## Mg2CrIr5B2 in P4/mbm
r2SCAN results
unit cell volume: 258.8 Å³
number of atoms in the cell: 20

## Ba3GaO5 in I4/mcm
PBEsol results
unit cell volume: 599.7 Å³
number of atoms in the cell: 36
volume per atom: 16.66 Å³

## ZrCoH3 in Cmcm
SevenNet-l3i5 (machine-learned potential) results
unit cell volume: 159.8 Å³
number of atoms in the cell: 20

## Zn2SSe in P3m1
Stillinger-Weber (force field) results
unit cell volume: 170.6 Å³
number of formula units Z: 2

## Pt2PdIrSi4 in Pm
PET-OMat-S (machine-learned potential) results
unit cell volume (Z = 1): 120.1 Å³
volume per atom: 15.01 Å³

## RbAg3Cl6 in Cmmm
PET-MAD-S 1.6 (machine-learned potential) results
unit cell volume: 535.9 Å³
number of atoms in the cell: 20

## NaMgSbS3 in P21/m
r2SCAN+rVV10 results
unit cell volume: 249.1 Å³
number of formula units Z: 2

## KHS in R3m
mBEEF results
unit cell volume (hexagonal axes): 216.2 Å³
number of formula units Z: 3
volume per atom: 24.02 Å³

## hexagonal Cs2NaFeF6
r2SCAN+U results
unit cell volume (hexagonal axes, 60 atoms): 1032 Å³
volume per atom: 17.20 Å³

## YPt2Si2 in P4/nmm
r2SCAN results
unit cell volume (10 atoms): 171.3 Å³

## Nb3MoS8 in Pmm2
rev-vdW-DF2 results
unit cell volume (12 atoms): 227.9 Å³

## Pd5Cu4Ge2Sb in P3m1
PET-OMat-S (machine-learned potential) results
unit cell volume: 180.0 Å³
number of atoms in the cell: 12

## Li7PuO6 in R3
r2SCAN+U results
unit cell volume (hexagonal axes): 421.3 Å³
number of atoms in the cell: 42
volume per atom: 10.03 Å³

## M'-type YTaO4
PBEsol results
unit cell volume (12 atoms): 145.3 Å³

## C19H18OS in P-1
r2SCAN+rVV10 results
unit cell volume (78 atoms): 719.2 Å³
volume per atom: 9.220 Å³

## MgAg2GeO4 in I-4
LDA results
unit cell volume: 210.3 Å³
number of formula units Z: 2
volume per atom: 13.14 Å³

## CsRb2Bi in F-43m
r2SCAN+rVV10 results
unit cell volume: 743.8 Å³
number of atoms in the cell: 16

## Cs4BiCu6SbF22 in P1
r2SCAN+U results
unit cell volume: 1127 Å³
number of atoms in the cell: 68

## CaY in R-3m
r2SCAN results
unit cell volume (hexagonal axes, 12 atoms): 449.0 Å³

## LaIr2B2N in I4/mmm
HSE06 results
unit cell volume: 151.6 Å³
number of atoms in the cell: 12

## CrMo2Ir6Zn3 in Cmmm
PBEsol results
unit cell volume (Z = 2): 330.3 Å³
volume per atom: 13.76 Å³

## ZrTiPt2Si2 in P-4m2
r2SCAN results
unit cell volume (6 atoms): 107.5 Å³

## Pb2CGe in P-4m2
r2SCAN results
unit cell volume: 100.0 Å³
number of atoms in the cell: 4

## Sc2InO in R-3m
r2SCAN results
unit cell volume (hexagonal axes, Z = 3): 201.1 Å³